First-principles data

r2SCAN run on Ga8Yb3 in Immm, orthorhombic finished: DOS(EF) = 0.58 per eV per atom
r2SCAN run on Al2CoV in P4/mmm, tetragonal finished: DOS(EF) = 0.39 per eV per atom
r2SCAN run on Ni6CuS8 in R-3, rhombohedral finished: DOS(EF) = 0.31 per eV per atom
r2SCAN run on Zn5Ir2La5 in C2/m, monoclinic finished: DOS(EF) = 0.88 per eV per atom
r2SCAN run on Pd4Sr3Si4 in Immm, orthorhombic finished: DOS(EF) = 0.44 per eV per atom
r2SCAN run on Pd2PtZn4 in Cmmm finished: DOS(EF) = 0.28 per eV per atom
r2SCAN run on GaRu5Zr2Si2 in P4/mbm, tetragonal finished: DOS(EF) = 0.34 per eV per atom
r2SCAN run on ReEr2B6 in Pbam, orthorhombic finished: DOS(EF) = 0.19 per eV per atom